First-principles data

W4Gd2O15 in P2_1/c, No. 14 by r²SCAN => shear modulus 28.1 GPa, Young's modulus 70.7 GPa, Poisson ratio 0.26, density 6.24 g/cm³, hydrostatic bulk modulus 45.5 GPa, universal anisotropy index 0.66
monoclinic hexaindium heptasulfide (001) covered by tetragonal pentatantalum trisilicide (110) by r2SCAN+rVV10 with HSE06 band edges (remark: this method failed a lab check: a barrier's change between two metals on one substrate) => electron barrier 0.0511 eV, hole barrier 0.654 eV
double perovskite OsInCa2O6 by r2SCAN and HSE06 => static dielectric constant 18
Ru3ZrSc2Ge3 in Amm2, No. 38 by r²SCAN => field gradient Vzz (Sc) -1.08 ×10²¹ V/m², field gradient's asymmetry (Sc) 0.48, quadrupole coupling size (Sc) 5.77 MHz, highest NQR line (Sc) 1.21 MHz, field gradient Vzz (Zr) -2.30 ×10²¹ V/m², field gradient's asymmetry (Zr) 0.33
Rh3NiB2 in C2/m, (100) surface, 16.4 Å film by PET-OMat-S (machine-learned potential) => surface energy 1.9 J/m²
CuSmCaO3Cl in P4/nmm, No. 129, at 300 K by r²SCAN => lattice thermal conductivity within one 100 nm grain (a) 3.8 W/(m K), lattice thermal conductivity within one 100 nm grain (b) 3.8 W/(m K), lattice thermal conductivity within one 100 nm grain (c) 0.72 W/(m K)
SnSc2MgO6 in R3, No. 146, at 4 GPa by PBEsol => volume 11 Å³ per atom
CuNdGe2 in Cmcm, No. 63 by r²SCAN (remark: metallic, and in good metals electrons carry most of the heat) => bulk over shear modulus 2.02, longitudinal sound speed 4.53 km/s, transverse sound speed 2.47 km/s, mean sound speed 2.76 km/s, Debye temperature 306 K, minimum lattice thermal conductivity 0.73 W/(m K)